DFT results

[PBEsol] Li2CN2 (I4/mmm), shear strain of +1.8% between the [100] and [001] directions: lowest optical phonon at the zone centre (negative if imaginary) = 284.7 cm⁻¹, lattice thermal conductivity across the c axis at 300 K = 16.79 W/(m K)